First-principles data

- NaYS2 (sodium yttrium sulfide) [R-3m]: r2SCAN+rVV10 volume of the unit cell (hexagonal axes) 267.8 Å³, number of atoms in the cell 12
- Be7ZnSn8As16 [I-4]: r2SCANh volume of the unit cell 1437 Å³, number of formula units Z 2